Computed values

r²SCAN+rVV10 gives P21/c Pd7Se2(001) on P63mc ZnO(11-20) (remark: this method failed a lab check: work of separation) a work of separation of 1.25 J/m2.

r²SCAN+rVV10 predicts that orthorhombic YBO3(100) on a cubic antiperovskite Sr3BiN(110) substrate has a work of separation of 1.38 J/m2, a minimum distance across the interface d_min of 2.12 Å and a potential step due to the interface dipole of 1.06 eV.

r²SCAN+rVV10 gives I-42d ZnGeAs2(100) on F-43m GaAs(100), fit 2 a work of separation of 2.08 J/m2, a closest atomic contact across the interface of 2.42 Å and an interface dipole barrier of -0.17 eV.

r²SCAN+rVV10 predicts that cubic Si(100) on a cubic HfO2(110) substrate has a work of separation of 1.70 J/m2, a minimum distance across the interface d_min of 1.66 Å and a potential step due to the interface dipole of 2.13 eV.

r²SCAN+rVV10 predicts that tetragonal SnO2(110) on an orthorhombic Sr2Nb2O7(010) substrate, lattice match 2 has a work of separation of 0.483 J/m2, a minimum distance across the interface d_min of 2.56 Å and a potential step due to the interface dipole of -0.0674 eV.

r²SCAN+rVV10 gives cubic LaSn3(110) on a tetragonal ZnSnP2(110) substrate (remark: this method failed a lab check: work of separation) a work of separation of 1.30 J/m2.

r²SCAN+rVV10 predicts that tetragonal Sr4P2O(110) on a rhombohedral NaErS2(0001) substrate has a work of separation of 0.96 J/m2, a minimum distance across the interface d_min of 2.85 Å and a potential step due to the interface dipole of 0.83 eV.

r²SCAN+rVV10 predicts that orthorhombic SrCO3(101) on a cubic ZrO2(110) substrate has a work of separation of 1.11 J/m2, a minimum distance across the interface d_min of 2.23 Å and a potential step due to the interface dipole of -0.94 eV.

r²SCAN+rVV10 predicts that body-centered cubic Li(110) on a tetragonal CuAl2(211) substrate, lattice match 4 has a work of separation of 1.83 J/m2, a minimum distance across the interface d_min of 2.44 Å and a contact potential of -0.866 eV.

r²SCAN+rVV10 predicts that cubic SnTe(100) on a β-SiB3(100) substrate has a work of separation of 2.45 J/m2, a minimum distance across the interface d_min of 2.25 Å and a potential step due to the interface dipole of -0.96 eV.

r²SCAN+rVV10 predicts that tetragonal Cr5B3(001) on a tetragonal SnO(001) substrate (remark: this method failed a lab check: work of separation) has a work of separation of 1.72 J/m2.

r²SCAN+rVV10 gives orthorhombic Ba2ZnSb2(110) on a tetragonal CuGaSe2(101) substrate a work of separation of 0.725 J/m2, a minimum distance across the interface d_min of 2.47 Å and a potential step due to the interface dipole of -1.62 eV.

r²SCAN+rVV10 predicts that body-centered cubic Li(100) on an orthorhombic NiGe(001) substrate has a work of separation of 2.38 J/m2, a minimum distance across the interface d_min of 2.43 Å and a contact potential of -1.53 eV.

r²SCAN+rVV10 predicts that Pnma MoO3(100) on P-3m1 MgCl2(0001) has a work of separation of 0.142 J/m2, a minimum distance across the interface d_min of 3.13 Å and a potential step due to the interface dipole of -0.0652 eV.

r²SCAN+rVV10 predicts that orthorhombic CuSbS2(001) on a monoclinic Lu2SiO5(20-1) substrate has a work of separation of 0.76 J/m2, a minimum distance across the interface d_min of 1.99 Å and a potential step due to the interface dipole of 0.35 eV.

r²SCAN+rVV10 predicts that cubic GaSb(111)A on a rhombohedral Al2O3(0001) substrate has a work of separation of 0.856 J/m2, a minimum distance across the interface d_min of 2.18 Å and a potential step due to the interface dipole of 1.27 eV.

r²SCAN+rVV10 gives Ru(0001) on CaF2(111) (fluorite structure) (remark: this method failed a lab check: a work of adhesion's change between two substrates) a work of separation of 0.590 J/m2, a Wad (capped at 2γ_metal) of 0.593 J/m2 and a Young's contact angle of 145 °.

r²SCAN+rVV10 gives orthorhombic GeSe(001) on a monoclinic HfSe3(001) substrate a work of separation of 0.255 J/m2, a minimum distance across the interface d_min of 3.40 Å and a potential step due to the interface dipole of 0.0413 eV.

r²SCAN+rVV10 predicts that rhombohedral B(01-12) on an orthorhombic GeAsSe(001) substrate has a work of separation of 1.86 J/m2, a minimum distance across the interface d_min of 2.01 Å and a potential step due to the interface dipole of -0.09 eV.

r²SCAN+rVV10 predicts that TaN(11-20) (P-6m2) on an orthorhombic Y4C5(110) substrate has a work of separation of 2.44 J/m2, a minimum distance across the interface d_min of 2.07 Å and a contact potential of 1.04 eV.

r²SCAN+rVV10 predicts that antifluorite Na2Te(110) on a low-pressure Mg3BN3(10-10) substrate has a work of separation of 0.890 J/m2, a minimum distance across the interface d_min of 2.42 Å and a potential step due to the interface dipole of 0.567 eV.

r²SCAN+rVV10 gives I4/mmm TiAl3(112) on P-31m BaSb2O6(10-11) (remark: this method failed a lab check: work of separation) a work of separation of 2.28 J/m2.

r²SCAN+rVV10 gives cubic NaCl(110) on an orthorhombic Na2PtO2(001) substrate a work of separation of 0.621 J/m2, a minimum distance across the interface d_min of 2.34 Å and a potential step due to the interface dipole of 0.625 eV.

r²SCAN+rVV10 predicts that hexagonal SrPd5(0001) on a face-centered cubic Rh(111) substrate has a work of separation of 3.88 J/m2, a minimum distance across the interface d_min of 2.68 Å and a contact potential of -0.12 eV.

r²SCAN+rVV10 predicts that Pm-3m TbHg(100) on I-42m Cu2ZnGeS4(001) (remark: this method failed a lab check: work of separation) has a work of separation of 2.83 J/m2.

r²SCAN+rVV10 predicts that Ru(0001)/Si-terminated W5Si3-type W5Si3(110) (remark: this method failed its lab check) has a work of separation of 4.56 J/m2, a Wad (capped at 2γ_metal) of 4.56 J/m2 and a Young's contact angle of 66 °.

r²SCAN+rVV10 gives Pmc21 AlInN2(100) [wurtzite (11-20)] on Fm-3m LiF(100) a work of separation of 0.755 J/m2, a minimum distance across the interface d_min of 1.96 Å and a potential step due to the interface dipole of 2.54 eV.

r²SCAN+rVV10 gives rhombohedral ScCl3(0001) on a hexagonal MoS2(0001) substrate a work of separation of 0.23 J/m2, a minimum distance across the interface d_min of 3.47 Å and a potential step due to the interface dipole of -0.05 eV.

r²SCAN+rVV10 gives hexagonal Nb2GaC(0001) on an orthorhombic AlGaN2(100) [wurtzite (11-20)] substrate (remark: this method failed a lab check: work of separation) a work of separation of 3.30 J/m2.

r²SCAN+rVV10 gives cubic TiN(100) on an orthorhombic Ti9Se2(010) substrate a work of separation of 2.04 J/m2, a minimum distance across the interface d_min of 2.04 Å and a contact potential of -1.13 eV.

r²SCAN+rVV10 predicts that Ru(0001)/matlockite-type LaOCl(001) (remark: this method failed a lab check: a work of adhesion's change between two substrates) has a work of separation of 0.70 J/m2, a Wad (capped at 2γ_metal) of 0.70 J/m2 and a Young's contact angle of 142 °.

r²SCAN+rVV10 predicts that orthorhombic perovskite KNbO3(010) on a cubic BaSnO3(110) substrate, lattice match 2 has a work of separation of 2.84 J/m2, a minimum distance across the interface d_min of 2.02 Å and a potential step due to the interface dipole of 0.114 eV.